{"compound": "PdAu₂Sb₄", "space_group": "C2/m, monoclinic", "method": "r2SCAN", "colour CIELAB (L*)": 87, "colour CIELAB (a*)": 0.00, "colour CIELAB (b*)": 2, "colour CIELAB (C*)": 2}
{"compound": "SrGa2Bi", "space_group": "P21/m", "method": "r2SCAN+rVV10", "colour CIELAB (L*)": 79, "colour CIELAB (a*)": 0.00, "colour CIELAB (b*)": 0.00, "colour CIELAB (C*)": 1}
{"compound": "YSc₂AlN", "space_group": "P4/mmm, tetragonal", "method": "r2SCAN", "colour CIELAB (L*)": 78, "colour CIELAB (a*)": 1, "colour CIELAB (b*)": 1, "colour CIELAB (C*)": 1}
{"compound": "BaPd₂Al₉", "space_group": "P6/mmm, hexagonal", "method": "r2SCAN", "colour CIELAB (L*)": 85, "colour CIELAB (a*)": 0.00, "colour CIELAB (b*)": -1, "colour CIELAB (C*)": 1}
{"compound": "Ca₃Ni₂Rh₂As₄", "space_group": "P3̄m1, trigonal", "method": "r2SCAN", "colour CIELAB (L*)": 75, "colour CIELAB (a*)": -10, "colour CIELAB (b*)": 7, "colour CIELAB (C*)": 12}
{"compound": "YMg₆Ag₄", "space_group": "P6̄m2, hexagonal", "method": "r2SCAN", "colour CIELAB (L*)": 84, "colour CIELAB (a*)": 1, "colour CIELAB (b*)": -1, "colour CIELAB (C*)": 1}
{"compound": "NiPtBi₄", "space_group": "P2₁/c, monoclinic", "method": "r2SCAN+rVV10", "colour CIELAB (L*)": 85, "colour CIELAB (a*)": 1, "colour CIELAB (b*)": 1, "colour CIELAB (C*)": 1}
{"compound": "L21 HoAu₂In", "method": "r2SCAN", "colour CIELAB (L*)": 90, "colour CIELAB (a*)": -4, "colour CIELAB (b*)": 17, "colour CIELAB (C*)": 18}
{"compound": "NiPt₂Zn", "space_group": "Cmmm, orthorhombic", "method": "r2SCAN", "colour CIELAB (L*)": 82, "colour CIELAB (a*)": 1, "colour CIELAB (b*)": 0.00, "colour CIELAB (C*)": 1}
{"compound": "La₄Bi₂N₂S", "space_group": "C2/m, monoclinic", "method": "r2SCAN+rVV10", "colour CIELAB (L*)": 64, "colour CIELAB (a*)": -2, "colour CIELAB (b*)": -4, "colour CIELAB (C*)": 5}
{"compound": "Sr₃Mg₅Zn₆", "space_group": "Immm, orthorhombic", "method": "r2SCAN", "colour CIELAB (L*)": 84, "colour CIELAB (a*)": -1, "colour CIELAB (b*)": 3, "colour CIELAB (C*)": 3}
{"compound": "BaYMn₂S₅", "space_group": "P4/mmm, tetragonal", "method": "r2SCAN", "colour CIELAB (L*)": 57, "colour CIELAB (a*)": 0.00, "colour CIELAB (b*)": -9, "colour CIELAB (C*)": 9}
{"compound": "Hf₃Ga₄", "space_group": "Cmcm, orthorhombic", "method": "r2SCAN", "colour CIELAB (L*)": 76, "colour CIELAB (a*)": -1, "colour CIELAB (b*)": 6, "colour CIELAB (C*)": 6}
{"compound": "In₁₁Sn", "space_group": "P6/mmm, hexagonal", "method": "r2SCAN", "colour CIELAB (L*)": 96, "colour CIELAB (a*)": 0.00, "colour CIELAB (b*)": 0.00, "colour CIELAB (C*)": 0.00}
{"compound": "Ag₃PdBr₆Cl₂", "space_group": "C2/m, monoclinic", "method": "r2SCAN+rVV10", "colour CIELAB (L*)": 53, "colour CIELAB (a*)": 11, "colour CIELAB (b*)": 5, "colour CIELAB (C*)": 12}
{"compound": "Sr₃CaNi", "space_group": "Pm3̄m, cubic", "method": "r2SCAN", "colour CIELAB (L*)": 83, "colour CIELAB (a*)": -4, "colour CIELAB (b*)": 9, "colour CIELAB (C*)": 10}